Computed values

* half-Heusler TiNiSb, start: r²SCAN: G₀W₀@r2SCAN lifetime of electrons at 2 eV by G0W0 1.3 fs, inelastic mean free path of electrons at 2 eV by G0W0 0.7 nm, lifetime of holes at 2 eV by G0W0 9.2 fs, inelastic mean free path of holes at 2 eV by G0W0 2.4 nm, inelastic mean free path of electrons at 5 eV by G0W0 0.9 nm
* ordered ZnGa₀.₅Al₀.₅ [R3m]: G₀W₀@r2SCAN lifetime of electrons at 2 eV by G0W0 14.0 fs, inelastic mean free path of electrons at 2 eV by G0W0 21.6 nm, inelastic mean free path of electrons at 5 eV by G0W0 4.6 nm, lifetime of holes at 2 eV by G0W0 13.5 fs, inelastic mean free path of holes at 2 eV by G0W0 17.3 nm
* ScHgPb [F4̄3m], start: r²SCAN: G₀W₀@r2SCAN lifetime of electrons at 2 eV by G0W0 1.4 fs, inelastic mean free path of electrons at 2 eV by G0W0 0.7 nm, lifetime of holes at 2 eV by G0W0 7.9 fs, inelastic mean free path of holes at 2 eV by G0W0 3.6 nm, inelastic mean free path of electrons at 5 eV by G0W0 0.5 nm